compound  space group  case  method  theoretical minimum direct energy gap [eV]  expt.
ordered W₀.₅Mo₀.₅O₃  P4cc  +1% biaxial strain in the (001) plane, other dimensions held  HSE06@PBE  2.303  -
zinc-blende CdTe  F-43m  at 2 GPa  PBE  0.711  CdTe (sphalerite, F-43m) at ambient pressure: band gap 1.5 eV (at Γ)